DFT results

Calculations on MnSiON [Pca21, #29] with r2SCAN yield an E_hull of 548 meV/atom, a cohesion energy of 4.99 eV/atom, a density of states at the Fermi energy of 0.03 per eV per atom, a bare Sommerfeld coefficient of 0.32 mJ/(mol K²) and a density of 4.19 g/cm^3.